Calculated properties

Q: What does r²SCAN give for FeCo<sub>2</sub>Pt (P4/mmm)?
A: The largest site-resolved magnetic moment is 3.18 μB, the net magnetization is 1.70 T, the magnitude of the spin polarization at the Fermi level is 62 % and the energy gain of the FM state over the most stable alternative spin configuration is 144 meV per magnetic atom.

Q: What does r²SCAN give for CoNi<sub>7</sub> (P-6m2)?
A: The largest site-resolved magnetic moment is 2.07 μB, the net magnetization is 0.98 T, the magnitude of the spin polarization at the Fermi level is 81 % and the energy gain of the FM state over the most stable alternative spin configuration is 54 meV per magnetic atom.

Task: estimate the r²SCAN+U result for Sr<sub>4</sub>V<sub>4</sub>O<sub>11</sub> (Pm).
Answer: largest site-resolved magnetic moment 1.34 μB, net magnetization 0.30 T and energy gain of the FM state over the most stable alternative spin configuration 1 meV per magnetic atom

Task: estimate the r²SCAN+U+rVV10 result for NiIrCl<sub>5</sub> (C2/m).
Answer: largest site-resolved magnetic moment 1.66 μB, net magnetization 0.00 T and energy gain of the FM state over the most stable alternative spin configuration -4.3 meV per magnetic atom

Task: estimate the r²SCAN result for CeCo3Cu2 (P6/mmm).
Answer: largest site-resolved magnetic moment 1.69 μB, net magnetization 0.44 T and magnitude of the spin polarization at the Fermi level 49 %

Task: estimate the r²SCAN result for NdHfAl<sub>2</sub> (R3m) (remark: 4f moments left out).
Answer: largest site-resolved magnetic moment 0.25 μB, net magnetization 0.00 T and magnitude of the spin polarization at the Fermi level 0.00 %

Q: What does r²SCAN give for Co4Zn (I4/m)?
A: The largest site-resolved magnetic moment is 1.86 μB, the net magnetization is 1.44 T, the magnitude of the spin polarization at the Fermi level is 54 % and the energy gain of the FM state over the most stable alternative spin configuration is 160 meV per magnetic atom.

Task: estimate the r²SCAN result for LaV<sub>3</sub>SiBi (R-3m) (remark: the magnetic order is undecided).
Answer: largest site-resolved magnetic moment 2.29 μB, net magnetization 0.09 T and magnitude of the spin polarization at the Fermi level 46 %

Task: estimate the r²SCAN result for FeCu<sub>3</sub>Al<sub>6</sub> (P3m1).
Answer: largest site-resolved magnetic moment 1.16 μB, net magnetization 0.00 T, magnitude of the spin polarization at the Fermi level 0.00 % and energy gain of the FM state over the most stable alternative spin configuration -23 meV per magnetic atom

Task: estimate the r²SCAN result for Co<sub>2</sub>NiPt (Cmcm).
Answer: largest site-resolved magnetic moment 2.13 μB, net magnetization 1.25 T, magnitude of the spin polarization at the Fermi level 54 % and energy gain of the FM state over the most stable alternative spin configuration 102 meV per magnetic atom

Task: estimate the r²SCAN+U result for FeScRuO<sub>5</sub> (C2/m).
Answer: largest site-resolved magnetic moment 3.78 μB, net magnetization 0.00 T, magnitude of the spin polarization at the Fermi level 0.00 % and energy gain of the FM state over the most stable alternative spin configuration -52 meV per magnetic atom

Task: estimate the r²SCAN+rVV10 result for CrVSe<sub>2</sub>Cl<sub>2</sub> (Pmm2) (remark: the magnetic order is undecided).
Answer: largest site-resolved magnetic moment 2.85 μB, net magnetization 0.45 T and energy gain of the FM state over the most stable alternative spin configuration 0.0 meV per magnetic atom